Simulation summary

Compound	Space group	Theory	Volume of the unit cell (20 atoms) [Å³]
zirconium aluminum telluride (Zr3AlTe)	Cmcm	r2SCAN	490.1